Calculated properties

Calculations on bcc Na with DFT-PBEsol yield a lattice constant a of 4.172 Å, a ρ of 1.051 g/cm^3, a mean nearest-neighbour distance of 3.613 Å and a shortest Na–X distance (X any atom) of 3.613 Å. As measured, it has a = 4.22 Å (bcc) and a density of 0.971 g/cm³ (cubic, 298 K).

Calculations on Zn₈S₂Se₃Te₃ [Pm] ((001) biaxial strain, ε = -1.5%) with DFT-PBE yield a distance from S to its farthest first-shell neighbor of 2.418 Å and an out-of-plane strain ε⊥ for the (001) orientation of 0.857 %.

With DFT-r2SCAN, we obtain for orthorhombic CrLaO₃ a ρ of 6.76 g/cm^3, an energy above the convex hull of competing phases of -128 meV per atom and a cohesive energy of 6.37 eV/atom. As measured, CrLaO3 (Pnma) has a density of 6770 kg/m³, or 6.77 g/cm³ (298 K, theoretical density from lattice constants).

With r²SCAN+U, we obtain for TlMnF4·H2O [C2/c] an E_form of -2.08 eV/atom.

With DFT-r2SCAN, we obtain for L10 AuAg [P4/mmm] a net magnetization of 0.00 μB/atom.

With rSCAN, we obtain for Ga2AlPAs2 [I-4m2] a hole effective mass (harmonic mean over directions) of 0.202 m_0.

With r²SCAN with independent particles and HSE06's gap, we obtain for Ba₃Ti₃O₁₂B₂ [P31m] an independent-particle electronic dielectric constant of 4.05, an Abbe number of 27.7, a polarization-dependent absorption edge shift of 0.19 eV and an absorption coefficient at 589 nm of 0.00 per μm.

Calculations on MoP [P-6m2] (+1.5% biaxial strain in the (10-10) plane) with vdW-DF yield a density of electronic states g(E) within roughly 0.2 eV on either side of the Fermi level of 0.439 states/eV per atom, an avg. Fermi velocity vF of 5.569 10⁵ m/s, an orientationally averaged unscreened plasma frequency of 5.057 eV, a bulk resistivity × MFP, directional mean of 11.77 10⁻¹⁶ Ω m², a strain energy per atom of 8.487 meV per atom and a ⟨σ∥⟩ (tension positive) of 5.820 GPa.